Calculated properties

Compound, Symmetry, Theory, Average of the 8 shortest interatomic distances from the Rb site [angstrom]
Rb2H4AsPO8, #5, DFT (r2SCAN), 3.004